Simulation summary

Ni₅V (Cmmm) by DFT-r2SCAN → volume 11 Å³/atom
KPtTeO6 (P312) by DFT-r2SCAN → nearest neighbours (Te–O) 1.95 Å, nearest neighbours (Pt–O) 1.98 Å, nearest neighbours (K–O) 2.74 Å
LiAlC₂N₄ (Pbcn) by DFT-r2SCAN → electron Frohlich coupling 2.71, electron polaron binding 212 meV, mean longitudinal polar phonon 78 meV
SbN2Te2 (C2/m) by r²SCAN+rVV10 → theoretical band gap 0.0 eV
Fe₁₀ZrY (Pmmm) by DFT-r2SCAN → volume 14 Å³/atom
ordered CdSe₀.₅S₀.₅ (I4̄2d) by HSE06 + spin-orbit coupling → undoped Seebeck coefficient (a, 900 K) -701 μV/K, undoped Seebeck coefficient (c, 900 K) -690 μV/K
Zn₂La₃As₆ (C2/m) by DFT-r2SCAN → electrons per atom (filled shells, La 5d) 2.0, electrons per atom (filled shells, La 4f) 0.2, band centre from the Fermi level (filled shells, La 4f) -1.87 eV, electrons per atom (filled shells, Zn 3d) 10, band centre from the Fermi level (filled shells, Zn 3d) -7.67 eV, electrons per atom (filled shells, As 4s) 1.6
NiMgLa₂O₆ (R3̄), Er_La by DFT-HSE06 (remark: 4f levels left out) → transition level above valence band (+2/0) 0.33 eV, transition level below conduction band (+2/0) 2.35 eV
Rb2PbSb2 (Ibam) by DFT-PBEsol → lowest optical phonon at the zone centre (negative if imaginary) 29.97 cm⁻¹
GaZnCd₂Si₂As₅Se (P1) by HSEsol → formation energy -0.3 eV/atom
beta1-Mg₃Nd by DFT-r2SCAN → unscreened plasma energy of free electrons 4.37 eV, lowest plasmon 11.16 eV, interband onset 0.46 eV, plasmonic quality −ε1/ε2 at 633 nm 0.06, sunlight absorbed by an opaque piece 43 %, daylight through a 10 nm film 22 %
Ru₃NbB (Pm3̄m) by DFT-HSE06 → lowest optical phonon at the zone centre (negative if imaginary) 70.28 cm⁻¹
orthorhombic strontium hafnium oxide (Pnma), Li_Sr by DD-RSH-CAM → emission width at 300 K (electron capture at charge 0) 0.71 eV
Ni₂Y₂SiC (Immm) by DFT-r2SCAN → wavelength (dip in reflectance) 690 nm, reflectance (dip in reflectance) 40 %
ErSi/AlSb(110) contact by r²SCAN with HSE06 band edges (remark: this method failed a lab check: a barrier's change between two contacts on one III–V crystal; this method failed a lab check: a barrier's change between two nitrides or other such compounds on Si or Ge; 4f levels left out) → electron barrier 0.81 eV, hole barrier 0.76 eV
Cr₄MnAgSe₈ (F4̄3m), T = 300 K by DFT-r2SCAN → median free path (heat carriers) 120 nm, median speed (heat carriers) 1.9 km/s, median lifetime (heat carriers) 42 ps